Calculated properties

According to r2SCAN+rVV10, Tl2HfI6 (P-3, No. 147) has a density of 6.19 g/cm3, a decomposition energy (negative if stable) of 29 meV/atom and a cohesive energy E_c of 3.14 eV atom⁻¹.
According to DFT-HSE06, Ag4SbSe4Br (I-4, No. 82) has a computed band-gap energy of 1.04 eV.
According to DFT-PBEsol, NiCu (P-3m1) has an average volume per atom of 10.8 Å³/atom.
According to r2SCAN+rVV10, Mn(NH3)2I2 (Pbam) has a density of 3.46 g/cm3, a decomposition energy (negative if stable) of -46 meV/atom and a cohesive energy E_c of 3.31 eV atom⁻¹.